First-principles data

[r²SCAN] rhombohedral BiFeO3 in R3c: net moment per formula unit = 0.00 μB
[r²SCAN] H-LaBO3 in P21/m: net magnetic moment = 0.00 μB per formula unit
[r²SCAN+U+rVV10] tetragonal K3MnCl7 in P4/mbm: net magnetic moment = 0.00 μB per formula unit
[r²SCAN] orthorhombic Sc2NpPuO8 in Cmmm: magnetic moment = 5.00 μB/formula unit
[PBEsol] K2MnGeF6 in R-3 (remark: other calculations of this phase find no net moment): magnetic moment = 5.0 μB per formula unit
[BEEF-vdW] orthorhombic ZrGe2 in Cmcm: total spin moment = 0.00 μB/formula unit
[optB86b-vdW] ThCl2 in P63/mmc: magnetic moment = 0.00 μB per formula unit
[r²SCAN] triclinic Cd2V3NiO8 in P-1 (remark: another spin order may be lower): magnetic moment per formula unit = 7.0 μB
[r²SCAN] tetragonal W5Ge3 in I4/mcm: net magnetic moment = 0.00 μB per formula unit
[PBEsol] BeCoNiGe in F-43m: total spin moment per formula unit = 0.74 μB
[r²SCAN+U+rVV10] monoclinic AgFeO(SeO3) in P21: magnetic moment per formula unit = 0.00 μB
[r²SCAN+rVV10] tetragonal CsInSe2 in I-4m2: magnetic moment per formula unit = 0.00 μB